1. Ga9La11Pd4 (Cmmm): r2SCAN meta-GGA states at the Fermi level per eV per atom of its element (La 5d) 0.63, states at the Fermi level per eV per atom of its element (La 4f) 0.096, states at the Fermi level per eV per atom of its element (Pd 4d) 0.11, states at the Fermi level per eV per atom of its element (Ga 4s) 0.027, states at the Fermi level per eV per atom of its element (Ga 4p) 0.39